At the DFT-r2SCAN level, LiLaP4O12 in C2/c shows a single-crystal elastic constant C44 of 36.7 GPa, a single-crystal elastic constant C55 of 26.4 GPa, a single-crystal elastic constant C66 of 23.7 GPa, a single-crystal elastic constant C15 of 8.6 GPa, a single-crystal elastic constant C25 of 3.9 GPa and a single-crystal elastic constant C35 of 16.8 GPa.